{"compound": "Y3Mg3PtCuAu", "space_group": "P-6", "method": "DFT-r2SCAN", "ωp [eV]": 4.01, "root-mean-square Fermi velocity [×10⁵ m/s]": 4.16, "ρλ [×10⁻¹⁶ Ω m²]": 13.9, "smallest intraband plasma frequency [eV]": 3.43, "maximum Drude plasma frequency [eV]": 4.99, "resistivity–mean free path product along the best axis [×10⁻¹⁶ Ω m²]": 8.86}
{"compound": "Y₃Co₂Ge₄", "space_group": "C2/m, #12", "method": "DFT-r2SCAN", "ρλ figure of merit along the worst transport axis [×10⁻¹⁶ Ω m²]": 47.1}
{"compound": "Zn3SiGe2C3S3", "space_group": "P31c", "method": "PET-OMat-S (machine-learned potential)", "S-wave velocity of the polycrystalline material [km/s]": 3.946, "θD from the mean sound velocity [K]": 526.4}
{"compound": "BiCrO₄", "space_group": "P2₁/c, #14", "method": "DFT-HSE06", "computed band gap [eV]": 2.10}
{"compound": "Hf (0001) in contact with polar orthorhombic hafnia-structured HfO₂ (210)", "method": "r²SCAN+rVV10", "remark": "this method failed a lab check: a work of adhesion's change between two substrates", "interfacial cleavage energy [J m-2]": 2.08, "Wad (capped at 2γ_metal) [J m-2]": 2.08, "contact angle θ [°]": 92}
{"compound": "Ni₈Ir₁₈Au", "space_group": "Immm, #71", "system": "Au as a dilute alloying solute", "method": "DFT-r2SCAN", "remark": "with the Au on Ir", "dopant solution energy [eV]": 1.26, "dopant solution enthalpy ΔH_sol at the solid solubility limit [eV]": 1.26, "solute misfit volume ΔV [Å^3]": 3.2}
{"compound": "Y₆PdCu₅", "space_group": "Cmmm, #65", "method": "DFT-r2SCAN", "distance between the nearest yttrium and copper atoms [Å]": 2.97, "distance between the nearest yttrium and palladium atoms [Å]": 3.01}
{"compound": "MgPt₂In", "space_group": "I4/mmm, #139", "method": "SevenNet-l3i5 (machine-learned potential)", "elastic tensor component C44 [GPa]": 54.78, "Poisson's ratio (Hill)": 0.379, "longitudinal wave speed cL in a polycrystal [km/s]": 3.898, "S-wave velocity of the polycrystalline material [km/s]": 1.719, "θD from the mean sound velocity [K]": 225.3}
{"compound": "CdI2-type hafnium disulfide", "system": "Nb substituting for Hf", "method": "DFT-HSE06", "0–0 transition energy for hole capture starting from charge state 0 [eV]": 0.96, "relaxation energy for hole capture in charge state 0 [eV]": 0.34, "average phonon energy ⟨ħω⟩ for hole trapping at a defect of charge 0 [meV]": 35, "HR factor S, lower limit (h⁺ capture, charge state 0)": 9.7, "classical barrier for nonradiative hole capture in charge state 0 [eV]": 0.28, "PL band maximum ħω_max for radiative capture of a VBM hole in charge state 0 [eV]": 0.62}
{"compound": "zinc gallium selenide", "space_group": "P4̄2m, #111", "system": "free holes", "method": "r²SCAN + SOC", "absolute Seebeck coefficient S(T = 300 K) at doping level N = 1e+18 cm⁻³ [μV/K]": 539, "absolute Seebeck coefficient S(T = 300 K) at doping level N = 1e+19 cm⁻³ [μV/K]": 349, "absolute Seebeck coefficient S(T = 300 K) at doping level N = 1e+20 cm⁻³ [μV/K]": 190, "absolute Seebeck coefficient S(T = 300 K) at doping level N = 1e+21 cm⁻³ [μV/K]": 72}
{"compound": "C₁₁H₆AgNO₄", "space_group": "P1̄, #2", "method": "r²SCAN+rVV10", "distance between the nearest oxygen and hydrogen atoms [Å]": 1.03, "distance between the nearest carbon and hydrogen atoms [Å]": 1.08, "distance between the nearest carbon and oxygen atoms [Å]": 1.23, "distance between the nearest carbon and nitrogen atoms [Å]": 1.32, "shortest C–C distance [Å]": 1.37, "distance between the nearest silver and nitrogen atoms [Å]": 2.28}
{"compound": "AgMoO₂(PO₄)", "space_group": "P2₁/c, #14", "system": "H interstitial", "method": "DFT-HSE06", "remark": "further charges may be stable", "trap level Et − Ev (+/0) [eV]": 2.08, "trap depth Ec − Et (+/0) [eV]": 1.27}
{"compound": "Ta₂Nb₁₀RhAu₃", "space_group": "Pmmm, #47", "method": "DFT-r2SCAN", "width of the energy range where the principal components of Re ε differ in sign [eV]": 0.00, "mean ε2 over 800–2500 nm (interband only, no Drude term)": 69}
{"compound": "Ni₂Cu₂Al", "space_group": "I4/mmm, #139", "system": "(001) plane strained biaxially by +2%", "method": "DFT-PBEsol", "wavenumber of the lowest-lying optical phonon at the Brillouin zone centre (negative if imaginary) [cm⁻¹]": 164.5}
{"compound": "Na₂TeF₆", "space_group": "P3̄1m, #162", "method": "r²SCAN + SOC", "electronic band gap at the r2SCAN+SOC level [eV]": 4.31}
{"compound": "CaFeOSe", "space_group": "Pnma", "system": "(013) surface, ending in O over Fe, from the bulk band edges", "method": "DFT-r2SCAN", "surface electron affinity [eV]": 2.66}
{"compound": "MgTiIrGa", "space_group": "F4̄3m, #216", "method": "DFT-r2SCAN", "rms atomic displacement of magnesium per Cartesian direction at 0 K [Å]": 0.052, "rms atomic displacement of titanium per Cartesian direction at 0 K [Å]": 0.042, "rms atomic displacement of iridium per Cartesian direction at 0 K [Å]": 0.033, "rms atomic displacement of gallium per Cartesian direction at 0 K [Å]": 0.047}
{"compound": "Cs3Ca2HgF9", "space_group": "P-3m1", "method": "DFT-r2SCAN", "distance between the nearest calcium and fluorine atoms [Å]": 2.25, "distance between the nearest mercury and fluorine atoms [Å]": 2.31, "distance between the nearest cesium and fluorine atoms [Å]": 3.19}
{"compound": "Al₂O₃ (100) [C2/m]/MnO₂ (100) [P4₂/mnm]", "method": "r²SCAN+rVV10", "work of separation (WoS) [J m-2]": 1.10, "shortest interatomic distance across the interface [Å]": 1.80, "interface dipole [eV]": -1.03}
{"compound": "CsVOBrCl3", "space_group": "P1", "method": "DFT-HSE06", "computed band gap [eV]": 2.31}
{"compound": "GdFeCoSi₂", "space_group": "I4̄m2, #119", "method": "DFT-r2SCAN", "distance between the nearest cobalt and silicon atoms [Å]": 2.27, "distance between the nearest iron and silicon atoms [Å]": 2.27, "distance between the nearest gadolinium and silicon atoms [Å]": 3.07}
{"compound": "monolayer PbI₂/Ru (0001) interface", "method": "r²SCAN+rVV10 with HSE06 band edges", "remark": "this method failed a lab check: a barrier's change between two contacts, against spectra", "hole injection barrier [eV]": 2.517}
{"compound": "Ca₂Ag₃Sn₂", "space_group": "C2/m, #12", "method": "DFT-r2SCAN", "density of states at the Fermi level with spin-orbit coupling [per eV per atom]": 0.25}
{"compound": "Y₂Pd₃AgSi₄", "space_group": "P4̄m2, #115", "method": "DFT-r2SCAN", "electron occupation of the 3p subshell per silicon atom": 3.0, "mean energy of the filled silicon 3p states measured from the Fermi level [eV]": -3.57}
{"compound": "Ag₂MgGeS₄", "space_group": "I4̄, #82", "system": "CB electrons", "method": "HSE06 + SOC", "peak relaxation-time-normalized power factor at 300 K [×10¹⁰ W/(m K² s)]": 1.9, "peak relaxation-time-normalized power factor at 600 K [×10¹⁰ W/(m K² s)]": 5.2, "peak relaxation-time-normalized power factor at 900 K [×10¹⁰ W/(m K² s)]": 13}
{"compound": "SrZn₁₂", "space_group": "I4/mmm, #139", "method": "DFT-r2SCAN", "average volume of strontium atoms by Bader partitioning [Å^3]": 17.9, "average volume of zinc atoms by Bader partitioning [Å^3]": 15.7}
{"compound": "Fe₂Co₃Mn", "space_group": "P4mm, #99", "method": "DFT-r2SCAN", "formation enthalpy [eV per atom]": 0.04}
{"compound": "barium manganese niobate(101̄1)", "space_group": "P3̄m1, #164", "system": "half a plane of MnO₂ termination above BaO, from the bulk band edges", "method": "DFT-HSE06", "surface ionisation energy [eV]": 4.69}
{"compound": "theta-aluminum oxide", "method": "DFT-r2SCAN", "conduction-band Fröhlich electron–phonon coupling constant": 1.62, "conduction-band polaron binding energy [meV]": 164, "electron-polaron mass m_pol [m_0]": 0.54, "Fröhlich coupling constant α for holes": 4.90, "polaron binding energy Ep (holes) [meV]": 521, "effective LO phonon energy ħω_LO [meV]": 99}
{"compound": "Li₂CeLuF₈", "space_group": "I4̄, #82", "method": "r²SCAN+U", "distance between the nearest lithium and fluorine atoms [Å]": 1.89, "distance between the nearest lutetium and fluorine atoms [Å]": 2.21, "distance between the nearest cerium and fluorine atoms [Å]": 2.36}
{"compound": "Ir₆Zn₃ZrAl₂", "space_group": "Immm, #71", "system": "+1.5% equibiaxial strain in (100), other strain components zero", "method": "DFT-r2SCAN", "wavenumber of the lowest-lying optical phonon at the Brillouin zone centre (negative if imaginary) [cm⁻¹]": 85.51}
{"compound": "Na₅TaS₄Cl₂", "space_group": "Amm2, #38", "method": "DFT-HSE06", "computed band gap [eV]": 3.64}